We ran r2SCAN on Pd$_3$Pb in contact with c-BN (001) and found that its interfacial energy is 4.69 J/m^2. We ran r2SCAN on Y3Ni3In in Cmcm and found that its electric field gradient (EFG) V$_{zz}$ at indium nuclei is 9.42 ×10²¹ V/m², its electric field gradient asymmetry η at the indium nucleus is 0.31, its magnitude of the In quadrupole coupling constant is 176 MHz and its frequency of the uppermost In NQR line is 29.1 MHz. When AsTeSe in C2/m is calculated with HSE06 + spin-orbit coupling, the thermopower S (undoped, T = 300 K) is 174 uV/K, the thermopower S (undoped, T = 600 K) is 99 uV/K and the thermopower S (undoped, T = 900 K) is 81 uV/K. We ran r2SCAN on CaLaMgAl2Si3O12(OH) in P21/m and found that its electric field gradient (EFG) V$_{zz}$ at hydrogen nuclei is 3.18 ×10²¹ V/m², its electric field gradient asymmetry η at the hydrogen nucleus is 0.03, its magnitude of the H quadrupole coupling constant is 0.220 MHz and its frequency of the uppermost H NQR line is 0.167 MHz. We ran r2SCAN on La$_2$NiRhSi$_4$ in Amm2 and found that its ρλ product along the least favorable axis is 32.2 ×10⁻¹⁶ Ω m² and its charge-current spin polarization P$_j$ is 38 %. When Ag$_3$AuSe$_2$ in R32 (uniaxial [11-20] strain of +2%, laterally clamped) is calculated with PBEsol, the DOS near E$_F$ (about ±0.2 eV) is 0.065 states/eV per atom, the energy difference ΔE with respect to the unstrained lattice is 1.892 meV atom⁻¹ and the uniaxial stress (tension positive) is 1.414 GPa. We ran r²SCAN+rVV10 on Rb$_2$NaInCl$_6$ in Fm-3m and found that its conduction-band density-of-states effective mass is 0.46 m₀, its effective conduction band density of states (300 K) is 7.9e+18 per cm³, its energy separation to the next conduction band is 2.32 eV, its hole effective mass m$_h$* is 2.2 m₀, its valence band DOS mass is 8.3 m₀ and its effective density of states in the valence band at room temperature is 6e+20 per cm³. We ran HSE06 on BaNiN in Pnma and found that its calculated bandgap is 0.46 eV. When BaAgCoF$_6$ in P1 is calculated with r²SCAN+U, the F 2p PDOS per atom integrated over occupied states is 5.7 and the centre of gravity of the occupied F 2p states with respect to the top of the valence band is -2.95 eV. When CuIn in P6/mmm is calculated with r2SCAN, the absorption cross section per unit volume of a small sphere in water from 400 to 700 nm is 12 μm²/μm³ and the absorption cross section per unit volume of a small sphere in water from 700 to 1350 nm is 3.3 μm²/μm³. We ran r2SCAN on Nb$_4$AlSn in I422 and found that its atomic volume is 18.6 Å^3/atom. When MgBePb2As4 in I-4 is calculated with LDA, the calculated bandgap is 0.00 eV. When SrCaGe$_2$Se$_4$ in P2/m is calculated with PBEsol, the frequency of the lowest Γ-point optical mode (negative values denote imaginary frequencies) is 38.11 cm^-1. When Sc$_3$P$_2$S in P6$_3$/mmc is calculated with phonons alone in PBEsol, at 300 K, the electron mean free path λ (300 K) is 15.0 nm. When conduction electrons in Mg$_3$HgO$_4$ in Cmmm is calculated with r²SCAN + spin-orbit coupling, the Seebeck coefficient S at room temperature and doping concentration 1e+18 cm⁻³ is -324 uV/K, the Seebeck coefficient S at room temperature and doping concentration 1e+19 cm⁻³ is -144 uV/K and the Seebeck coefficient S at room temperature and doping concentration 1e+20 cm⁻³ is -39 uV/K. When PdZnIn in I4/mmm is calculated with r2SCAN, the Pd 4d partial density of states at the Fermi level per eV per Pd atom is 0.21, the Zn 3d partial density of states at the Fermi level per eV per Zn atom is 0.008, the In 5s partial density of states at the Fermi level per eV per In atom is 0.070 and the In 5p partial density of states at the Fermi level per eV per In atom is 0.40. When SnRbSe2S in P-1, no. 2 (at T = 300 K) is calculated with r²SCAN+rVV10, the κ-weighted median phonon group velocity for transport along the least conductive direction is 0.97 km/s and the median τ$_{ph}$ (heat carriers, lowest-κ direction) is 9.5 ps. When La4Au3Ge in Pmm2 is calculated with r2SCAN, the E$_{form}$ is -0.89 eV/atom. When a random alloy of Cu2Zn0.75Fe0.25SiS4 in Pmn21 is calculated with HSE06, the calculated bandgap is 2.45 eV. We ran r2SCAN on BaGeTeO$_6$ in P312 (at T = 600 K) and found that its cubic-to-harmonic force ratio in percent at classical thermal displacements is 18, its four-phonon percentage of the total scattering rate of heat-carrying phonons is 11 and its coherence contribution to lattice thermal conductivity in percent is 8. We ran r²SCAN+rVV10 with HSE06 band edges on a missing S atom (VS) in Tl$_2$SiS$_3$ in P-1 (Wyck. 2i, x/a = 0.13, y/b = 0.51, z/c = 0.23) (remark: further charges may be stable) and found that its number of unpaired electrons in the +2 charge state is 0.00, its number of unpaired electrons in the +1 charge state is 1, its number of unpaired electrons in the 0 charge state is 0.00 and its number of unpaired electrons in the -2 charge state is 0.00. When a neutral missing Tl atom (VTl) in B2 YbTl (thallium-rich environment) is calculated with r2SCAN, the energy of formation with atoms fixed at their unrelaxed positions is 1.45 eV and the total moment difference (final − initial) is 0.0 μB. When Al$_5$Sb$_3$Se$_3$ in Pmm2 (+0.8% axial strain in the [010] direction) is calculated with SevenNet-l3i5 (machine-learned potential), the atomic volume is 29.5 Å^3/atom. When CaMnSiO$_4$(OH) in P2$_1$2$_1$2$_1$ is calculated with r²SCAN+U, the conduction-band effective mass is 1.60 m₀.